## Co2InSnW4 in Cmcm
r2SCAN results
cell volume V: 533.8 Å³
number of formula units Z: 4
volume per atom: 16.68 Å³

## GeNZr2 in P63/mmc
PBEsol results
cell volume V (8 atoms): 123.8 Å³
volume per atom: 15.48 Å³

## Ge4Si3Sn in P3m1
GFN1-xTB (tight binding) results
cell volume V (16 atoms): 387.5 Å³

## Al3Ga2P3Sb2 in Imm2
PET-OMAD-S (machine-learned potential) results
cell volume V (20 atoms): 467.0 Å³

## Ti3PdPt2ZnIn2 in Amm2
r2SCAN results
cell volume V: 298.6 Å³
number of formula units Z: 2

## w-boron nitride in P63mc
PBE results
cell volume V (Z = 2): 23.94 Å³
volume per atom: 5.984 Å³

## ClSSc in P-6m2
optPBE-vdW results
cell volume V: 80.93 Å³
number of formula units Z: 1

## Ag2CuIn in P3m1
PET-OMAD-S (machine-learned potential) results
cell volume V: 67.51 Å³
number of formula units Z: 1
volume per atom: 16.88 Å³

## UB12 in Fm-3m
r2SCAN results
cell volume V (52 atoms): 411.8 Å³
volume per atom: 7.919 Å³

## BaIn2O4 in P21/c
HSE06 results
cell volume V: 826.0 Å³
number of atoms in the cell: 56

## Ir5Pd in P-3m1
PET-OMAD-S (machine-learned potential) results
cell volume V (Z = 1): 84.56 Å³

## Au3Bi3In2 in Pmmm
PBEsol results
cell volume V: 188.9 Å³
number of formula units Z: 1

## Au2LaSn2 in P4/nmm
PBEsol results
cell volume V (10 atoms): 238.7 Å³

## FeNi4Zn3 in P4/mmm
r2SCAN results
cell volume V (8 atoms): 92.32 Å³
volume per atom: 11.54 Å³

## YAl7N8 in P3m1
PBE results
cell volume V (16 atoms): 183.3 Å³

## Ni2In-type SrF2 in P63/mmc
PBEsol results
cell volume V (6 atoms): 83.19 Å³
volume per atom: 13.86 Å³

## CdSeTeZn in P3m1
PBEsol results
cell volume V: 111.5 Å³
number of atoms in the cell: 4

## A15 vanadium-gallium
PBE results
cell volume V: 109.7 Å³
number of atoms in the cell: 8

## O2Sc4Sn3Y2 in I4/mmm
r2SCAN results
cell volume V (Z = 2): 464.5 Å³

## 2H-gallium(III) antimonide
PBEsol results
cell volume V: 113.4 Å³
number of formula units Z: 2

## S2Se2Sn3Te2 in P3m1
rVV10 results
cell volume V: 250.3 Å³
number of formula units Z: 1

## Cu2ZnSnS2Se2 in P1
PBEsol results
cell volume V: 168.0 Å³
number of atoms in the cell: 8
volume per atom: 21.01 Å³

## YBi2O4Cl in P4/mmm
PBEsol results
cell volume V: 130.6 Å³
number of formula units Z: 1

## Cd2MgTh in Fm-3m
r2SCAN results
cell volume V: 398.6 Å³
number of atoms in the cell: 16

## spinel copper cobalt sulfide
PBEsol results
cell volume V (Z = 8): 817.2 Å³

## AuCuIn4 in P4/mmm
PBEsol results
cell volume V (6 atoms): 131.4 Å³

## I5SbSr4 in C2/m
r²SCAN+rVV10 results
cell volume V: 867.6 Å³
number of atoms in the cell: 20

## RhTi7 in Immm
r2SCAN results
cell volume V (16 atoms): 264.3 Å³

## Ag3Ge in Pmmn
r2SCAN results
cell volume V: 139.1 Å³
number of atoms in the cell: 8
volume per atom: 17.39 Å³

## GaGeN3Sr in P21
r2SCAN results
cell volume V: 163.9 Å³
number of formula units Z: 2

## zinc-blende aluminium antimonide
PBEsol+D3(BJ) results
cell volume V (8 atoms): 230.1 Å³

## Ag9La11Pd4 in Cmmm
r2SCAN results
cell volume V (Z = 2): 1248 Å³